Calculated properties

AuRhF6 (R-3), at 300 K; DFT (r2SCAN); lattice thermal conductivity along the a axis 5.4 W/(m K); lattice contribution to the b-axis thermal conductivity 5.4 W/(m K); κ_L,c 7.4 W/(m K)
monoclinic Ba3Al2N4 (C2/c, monoclinic), evaluated at temperature T = 600 K; DFT (r2SCAN); lattice thermal conductivity along the a axis 0.98 W/(m K); lattice contribution to the b-axis thermal conductivity 1.6 W/(m K); κ_L,c 1.6 W/(m K)
trigonal Sr3Mn2TiO9 (P-3m1, trigonal), evaluated at temperature T = 300 K; r²SCAN+U; lattice thermal conductivity 8.1 W/(m K); isotopically pure lattice thermal conductivity 8.1 W/(m K); κ_lat (grain size 100 nm) 6.3 W/(m K); thermal diffusivity of the lattice 2.8 mm²/s; ρc_v 2.91 MJ/(m³ K); heat-capacity-weighted anharmonic linewidth-to-frequency ratio in percent 2.5
CuCr2O4 (I41/amd), at 300 K; r²SCAN+U; lattice thermal conductivity 6.5 W/(m K); isotopically pure lattice thermal conductivity 6.5 W/(m K); κ_lat (grain size 100 nm) 4.4 W/(m K); thermal diffusivity of the lattice 2.2 mm²/s; ρc_v 3.01 MJ/(m³ K); heat-capacity-weighted anharmonic linewidth-to-frequency ratio in percent 2.5